DFT-HSE06 predicts that MgCdZn2Te4 (I-4) has a calculated least direct gap of 2.31 eV.
DFT-r2SCAN gives NaZn(SO4)F (C2/c) an electron effective mass of 0.52 m_e.
DFT-r2SCAN predicts that PrPdGa (Pnma) has a permittivity at 633 nm (ε1) of -5.5 and a permittivity at 633 nm (ε2) of 15.
DFT-r2SCAN gives LaPdGa (P-62m) a mean interband ε2 from 800 to 2500 nm of 38.
DFT-HSE06 gives Ba2CmTiO6 (Fm-3m) a calculated band gap of 0.6 eV.
DFT-r2SCAN gives V5MoSb2 (P-4m2) a mean Bader charge (V) of 0.56 e, a mean Bader charge (Mo) of -0.39 e and a mean Bader charge (Sb) of -1.20 e.
r2SCAN with spin–orbit coupling gives p-type carriers in Ag2Ga2GeO6 (C2/m) a Seebeck coefficient at 900 K (doping 1e+18 per cm³) of 753 μV/K, a Seebeck coefficient at 900 K (doping 1e+19 per cm³) of 558 μV/K, a Seebeck coefficient at 900 K (doping 1e+20 per cm³) of 359 μV/K and a Seebeck coefficient at 900 K (doping 1e+21 per cm³) of 163 μV/K.
DFT-r2SCAN predicts that hafnium oxysulfide (HfOS) (P4/nmm) has a r2SCAN gap without the coupling of 1.52 eV.
r2SCAN with HSE06 band edges predicts that antisite Zn on the Ag sublattice in AgZn3GaS5 (P1) (1a site at (0, 0, 0)) has a transition level above valence band (+1/0) of 2.82 eV and a transition level below conduction band (+1/0) of 0.04 eV.
DFT-HSE06 gives LiAcNI (R3m) a calculated least direct gap of 3.11 eV, a calculated band gap with spin-orbit coupling of 2.29 eV and a calculated least direct gap with spin-orbit coupling of 2.98 eV.
r2SCAN shifted to the HSE06 gap predicts that orthorhombic silver sulfate has a refractive index at long wavelengths of 1.80, an electronic permittivity of 3.24, a refractive index at 589 nm of 1.83, a birefringence at long wavelengths of 0.031, a birefringence at 589 nm of 0.035 and a Abbe number of 43. Experimentally, it has a refractive index of 1.758.
DFT-PBEsol predicts that TiCu2Al (P6_3/mmc) has a formation energy of -0.3 eV/atom.
r2SCAN+U gives MgNiMn3O8 (R-3m) (temperature: 600 K) a frequency below which heat is carried in 100 nm grains (50%) of 112 cm-1 and a frequency below which heat is carried in 100 nm grains (90%) of 375 cm-1.
r2SCAN+U gives NiScTeO6 (P4_2nm) a Curie Weiss temperature of -12 K.
DFT-r2SCAN predicts that NaEuCr2O8 (I-4m2) has a volume of 14 Å³/atom.
DFT-r2SCAN gives ScZnGe2 (I4/mmm) a reflectance (450 nm) of 58 %, a reflectance (550 nm) of 58 %, a reflectance (633 nm) of 56 % and a reflectance (650 nm) of 55 %.
DFT-r2SCAN gives Ca3Au2Bi (P-3m1) a mean Bader charge (Ca) of 1.39 e, a mean Bader charge (Au) of -1.29 e and a mean Bader charge (Bi) of -1.61 e.
r2SCAN+rVV10 predicts that Ba3Sr2Mg2Au4 (P-3m1) has a unscreened plasma energy of free electrons of 2.67 eV, a least unscreened plasma energy over polarisations of 2.03 eV, a lowest plasmon of 3.70 eV, a width of clear window above plasmon of 0.21 eV, a plasmonic quality −ε1/ε2 at 633 nm of 1.1 and a sunlight absorbed by an opaque piece of 32 %.
r2SCAN+rVV10 predicts that MnTiTe4 (C2/m) has a calculated band gap with spin-orbit coupling of 0.00 eV.
DFT-r2SCAN predicts that PtRu2O6 (P-3m1) has a gap slope with pressure of -0.8 meV/GPa, a calculated gap slope with log volume of 0.13 eV, a calculated least direct gap slope with log volume of 0.13 eV, a log moment slope with log volume of 0.70 and a hydrostatic bulk modulus of 168 GPa.
r2SCAN+rVV10 gives La4FeBi2 (I4/mmm) a site moments (Fe) of -0.05 μB.
r2SCAN+U+rVV10 predicts that Sr2MnCl6 (P2_1/c) has a distance to the next valence band of its spin of 0.17 eV.
r2SCAN+rVV10 gives RbCuHfTeS2 (Cmcm) a field gradient Vzz (Te) of -4.76 ×10²¹ V/m², a field gradient's asymmetry (Te) of 0.71, a field gradient Vzz (S) of 3.29 ×10²¹ V/m², a field gradient's asymmetry (S) of 0.90, a quadrupole coupling size (S) of 5.52 MHz and a highest NQR line (S) of 3.11 MHz.
r2SCAN+U+rVV10 shifted to the HSE06 gap gives Ba2MnCl6 (P21/c) a refractive index at long wavelengths of 1.77, an electronic permittivity of 3.14, a refractive index at 589 nm of 1.80, a birefringence at long wavelengths of 0.021, a birefringence at 589 nm of 0.022 and a Abbe number of 44.